According to r²SCAN, LaPd2B2C [I4/mmm] has a plasma frequency of 4.75 eV, a rms Fermi velocity of 6.04 ×10⁵ m/s, a resistivity times mean free path of 13.5 ×10⁻¹⁶ Ω m², a lowest plasma frequency of 4.09 eV, a highest plasma frequency of 5.05 eV and a resistivity times mean free path along best axis of 11.6 ×10⁻¹⁶ Ω m².
According to r²SCAN, Y2Pd4ZnSi3 [P-4m2] has a plasma frequency of 4.62 eV, a rms Fermi velocity of 5.59 ×10⁵ m/s, a resistivity times mean free path of 13.3 ×10⁻¹⁶ Ω m², a lowest plasma frequency of 3.66 eV, a highest plasma frequency of 5.04 eV and a resistivity times mean free path along best axis of 11.0 ×10⁻¹⁶ Ω m².
At the r²SCAN level, TiAu4Al [C2/m] shows a plasma frequency of 2.61 eV, a rms Fermi velocity of 4.02 ×10⁵ m/s, a resistivity times mean free path of 32.6 ×10⁻¹⁶ Ω m², a lowest plasma frequency of 1.73 eV, a highest plasma frequency of 3.63 eV and a resistivity times mean free path along best axis of 19.3 ×10⁻¹⁶ Ω m².
At the r²SCAN level, CaRhPdGa2 [I-4m2] shows a plasma frequency of 4.87 eV, a rms Fermi velocity of 6.73 ×10⁵ m/s, a resistivity times mean free path of 14.5 ×10⁻¹⁶ Ω m², a lowest plasma frequency of 4.42 eV, a highest plasma frequency of 5.67 eV and a resistivity times mean free path along best axis of 11.4 ×10⁻¹⁶ Ω m².
According to r²SCAN, Hf5VSi4 [P4/m] has a plasma frequency of 2.17 eV, a rms Fermi velocity of 2.84 ×10⁵ m/s, a resistivity times mean free path of 31.9 ×10⁻¹⁶ Ω m², a lowest plasma frequency of 2.05 eV, a highest plasma frequency of 2.23 eV and a resistivity times mean free path along best axis of 31.2 ×10⁻¹⁶ Ω m².
According to r²SCAN, Mn3Pt12Al [P4/mmm] has a plasma frequency of 4.55 eV, a rms Fermi velocity of 3.94 ×10⁵ m/s, a resistivity times mean free path of 10.4 ×10⁻¹⁶ Ω m², a lowest plasma frequency of 4.13 eV, a highest plasma frequency of 4.74 eV and a resistivity times mean free path along best axis of 9.67 ×10⁻¹⁶ Ω m².
According to r²SCAN, SrCo2Al5 [Immm] has a plasma frequency of 3.51 eV, a rms Fermi velocity of 3.73 ×10⁵ m/s, a resistivity times mean free path of 16.1 ×10⁻¹⁶ Ω m², a lowest plasma frequency of 2.48 eV, a highest plasma frequency of 4.62 eV and a resistivity times mean free path along best axis of 9.58 ×10⁻¹⁶ Ω m².
At the r²SCAN level, Ta3W3Mo2 [Immm] shows a plasma frequency of 6.55 eV, a rms Fermi velocity of 7.77 ×10⁵ m/s, a resistivity times mean free path of 9.51 ×10⁻¹⁶ Ω m², a lowest plasma frequency of 5.06 eV, a highest plasma frequency of 7.23 eV and a resistivity times mean free path along best axis of 7.80 ×10⁻¹⁶ Ω m².
According to r²SCAN, CuSc6S5 [C2/m] has a plasma frequency of 2.53 eV, a rms Fermi velocity of 3.46 ×10⁵ m/s, a resistivity times mean free path of 29.3 ×10⁻¹⁶ Ω m², a lowest plasma frequency of 2.30 eV, a highest plasma frequency of 2.67 eV and a resistivity times mean free path along best axis of 26.6 ×10⁻¹⁶ Ω m².
According to r²SCAN, CeNiSn [Pnma] has a plasma frequency of 1.75 eV, a rms Fermi velocity of 1.55 ×10⁵ m/s, a resistivity times mean free path of 28.3 ×10⁻¹⁶ Ω m², a lowest plasma frequency of 1.46 eV, a highest plasma frequency of 2.08 eV and a resistivity times mean free path along best axis of 19.2 ×10⁻¹⁶ Ω m².
At the r²SCAN level, TaPd6Au5 [Cmmm] shows a plasma frequency of 4.22 eV, a rms Fermi velocity of 6.29 ×10⁵ m/s, a resistivity times mean free path of 18.7 ×10⁻¹⁶ Ω m², a lowest plasma frequency of 3.88 eV, a highest plasma frequency of 4.81 eV and a resistivity times mean free path along best axis of 15.1 ×10⁻¹⁶ Ω m².
At the r²SCAN level, CaYIn2 [P4/mmm] shows a plasma frequency of 4.68 eV, a rms Fermi velocity of 7.19 ×10⁵ m/s, a resistivity times mean free path of 17.0 ×10⁻¹⁶ Ω m², a lowest plasma frequency of 4.66 eV, a highest plasma frequency of 4.72 eV and a resistivity times mean free path along best axis of 16.7 ×10⁻¹⁶ Ω m².
At the r²SCAN level, Ca2In3Si2 [C2/m] shows a plasma frequency of 4.73 eV, a rms Fermi velocity of 7.88 ×10⁵ m/s, a resistivity times mean free path of 18.2 ×10⁻¹⁶ Ω m², a lowest plasma frequency of 3.88 eV, a highest plasma frequency of 5.15 eV and a resistivity times mean free path along best axis of 15.3 ×10⁻¹⁶ Ω m².
According to r²SCAN, Ba2Au6InSi [R-3m] has a plasma frequency of 3.88 eV, a rms Fermi velocity of 6.59 ×10⁵ m/s, a resistivity times mean free path of 23.0 ×10⁻¹⁶ Ω m², a lowest plasma frequency of 3.22 eV, a highest plasma frequency of 4.18 eV and a resistivity times mean free path along best axis of 20.5 ×10⁻¹⁶ Ω m².
According to r²SCAN, Y3SbS2 [P-3m1] has a plasma frequency of 3.41 eV, a rms Fermi velocity of 5.33 ×10⁵ m/s, a resistivity times mean free path of 24.8 ×10⁻¹⁶ Ω m², a lowest plasma frequency of 2.93 eV, a highest plasma frequency of 3.63 eV and a resistivity times mean free path along best axis of 21.6 ×10⁻¹⁶ Ω m².
At the r²SCAN level, Na5Sn2 [R-3m] shows a plasma frequency of 2.87 eV, a rms Fermi velocity of 5.77 ×10⁵ m/s, a resistivity times mean free path of 35.5 ×10⁻¹⁶ Ω m², a lowest plasma frequency of 2.38 eV, a highest plasma frequency of 3.09 eV and a resistivity times mean free path along best axis of 31.1 ×10⁻¹⁶ Ω m².
According to r²SCAN, Gd2Pt4ZnSi3 [P-4m2] has a plasma frequency of 3.90 eV, a rms Fermi velocity of 4.81 ×10⁵ m/s, a resistivity times mean free path of 16.2 ×10⁻¹⁶ Ω m², a lowest plasma frequency of 2.66 eV, a highest plasma frequency of 4.40 eV and a resistivity times mean free path along best axis of 13.0 ×10⁻¹⁶ Ω m².
At the r2SCAN+rVV10 level, V4CTe5 [C2/m] shows a plasma frequency of 1.17 eV, a rms Fermi velocity of 1.64 ×10⁵ m/s, a resistivity times mean free path of 68.7 ×10⁻¹⁶ Ω m², a lowest plasma frequency of 0.62 eV, a highest plasma frequency of 1.79 eV and a resistivity times mean free path along best axis of 31.9 ×10⁻¹⁶ Ω m².
According to r²SCAN, Zr3Tc2Al [P4/mmm] has a plasma frequency of 4.24 eV, a rms Fermi velocity of 5.30 ×10⁵ m/s, a resistivity times mean free path of 15.5 ×10⁻¹⁶ Ω m², a lowest plasma frequency of 3.08 eV, a highest plasma frequency of 4.71 eV and a resistivity times mean free path along best axis of 12.7 ×10⁻¹⁶ Ω m².
According to r²SCAN, Y3Al5 [Pnma] has a plasma frequency of 2.38 eV, a rms Fermi velocity of 3.02 ×10⁵ m/s, a resistivity times mean free path of 28.5 ×10⁻¹⁶ Ω m², a lowest plasma frequency of 2.23 eV, a highest plasma frequency of 2.47 eV and a resistivity times mean free path along best axis of 26.5 ×10⁻¹⁶ Ω m².
According to r²SCAN, Ti4ZnGe7 [I-4m2] has a plasma frequency of 2.60 eV, a rms Fermi velocity of 3.39 ×10⁵ m/s, a resistivity times mean free path of 26.5 ×10⁻¹⁶ Ω m², a lowest plasma frequency of 1.51 eV, a highest plasma frequency of 3.00 eV and a resistivity times mean free path along best axis of 20.3 ×10⁻¹⁶ Ω m².
At the r2SCAN+U level, Cu3Mn4ThO12 [Im-3] shows a plasma frequency of 2.48 eV, a rms Fermi velocity of 3.37 ×10⁵ m/s, a resistivity times mean free path of 28.8 ×10⁻¹⁶ Ω m² and a spin polarisation of current of 100 %.
At the r²SCAN level, Ca3Pd5Zn6 [Pmmn] shows a plasma frequency of 4.26 eV, a rms Fermi velocity of 5.70 ×10⁵ m/s, a resistivity times mean free path of 16.7 ×10⁻¹⁶ Ω m², a lowest plasma frequency of 3.60 eV, a highest plasma frequency of 5.08 eV and a resistivity times mean free path along best axis of 12.0 ×10⁻¹⁶ Ω m².
At the r²SCAN level, SrHfZn4 [P6/mmm] shows a plasma frequency of 3.90 eV, a rms Fermi velocity of 5.61 ×10⁵ m/s, a resistivity times mean free path of 19.0 ×10⁻¹⁶ Ω m², a lowest plasma frequency of 2.08 eV, a highest plasma frequency of 4.54 eV and a resistivity times mean free path along best axis of 14.4 ×10⁻¹⁶ Ω m².
According to r²SCAN, TbAs [Fm-3m] has a plasma frequency of 2.04 eV, a rms Fermi velocity of 6.86 ×10⁵ m/s and a resistivity times mean free path of 83.0 ×10⁻¹⁶ Ω m².
According to r²SCAN, La2Co2Si [C2/c] has a plasma frequency of 1.41 eV, a rms Fermi velocity of 2.34 ×10⁵ m/s, a resistivity times mean free path of 61.0 ×10⁻¹⁶ Ω m², a lowest plasma frequency of 1.19 eV, a highest plasma frequency of 1.72 eV and a resistivity times mean free path along best axis of 43.0 ×10⁻¹⁶ Ω m².
At the r²SCAN level, Cr2NiPt6 [Fmmm] shows a plasma frequency of 3.72 eV, a rms Fermi velocity of 3.31 ×10⁵ m/s, a resistivity times mean free path of 13.6 ×10⁻¹⁶ Ω m², a lowest plasma frequency of 3.15 eV, a highest plasma frequency of 4.39 eV and a resistivity times mean free path along best axis of 10.3 ×10⁻¹⁶ Ω m².
At the r²SCAN level, ScZrNiIr [F-43m] shows a plasma frequency of 3.60 eV, a rms Fermi velocity of 3.35 ×10⁵ m/s and a resistivity times mean free path of 13.7 ×10⁻¹⁶ Ω m².
According to r²SCAN, ScNi2As2 [P4/nmm] has a plasma frequency of 2.93 eV, a rms Fermi velocity of 2.99 ×10⁵ m/s, a resistivity times mean free path of 19.1 ×10⁻¹⁶ Ω m², a lowest plasma frequency of 2.17 eV, a highest plasma frequency of 3.24 eV and a resistivity times mean free path along best axis of 15.2 ×10⁻¹⁶ Ω m².
At the r²SCAN level, La6CO5 [C2/m] shows a plasma frequency of 4.88 eV, a rms Fermi velocity of 6.85 ×10⁵ m/s, a resistivity times mean free path of 14.8 ×10⁻¹⁶ Ω m², a lowest plasma frequency of 4.69 eV, a highest plasma frequency of 5.04 eV and a resistivity times mean free path along best axis of 13.9 ×10⁻¹⁶ Ω m².
According to r2SCAN+rVV10, Ba3SiN3 [Cmce] has a plasma frequency of 1.62 eV, a rms Fermi velocity of 3.92 ×10⁵ m/s, a resistivity times mean free path of 75.6 ×10⁻¹⁶ Ω m², a lowest plasma frequency of 0.09 eV, a highest plasma frequency of 2.04 eV and a resistivity times mean free path along best axis of 48.3 ×10⁻¹⁶ Ω m².
According to r²SCAN, Y2CuSn3 [Fmmm] has a plasma frequency of 3.06 eV, a rms Fermi velocity of 5.23 ×10⁵ m/s, a resistivity times mean free path of 29.0 ×10⁻¹⁶ Ω m², a lowest plasma frequency of 2.64 eV, a highest plasma frequency of 3.52 eV and a resistivity times mean free path along best axis of 23.6 ×10⁻¹⁶ Ω m².